DFT results

We ran r²SCAN on K2Ni3S4 (Fmmm, #69) and found that its M_tot per f.u. is 0.00 Bohr magnetons.

When RbSnF3 (P63mc, #186) is calculated with HSE06, the magnetic moment per formula unit is 0.00 μB.

When TbBiV2O8 (I-4m2, #119) is calculated with r2SCANh (remark: 4f moments left out), the net moment is 0.00 μB/formula unit.

When silicon monotelluride (Cmc21, #36) is calculated with r2SCAN+D4, the total spin moment is 0.00 μB/formula unit.